r2SCAN+rVV10 predicts that Mg2PtO4 (space group No. 74) has a ρ of 6.65 g cm⁻³ and a cohesive energy Ec of 5.06 eV per atom.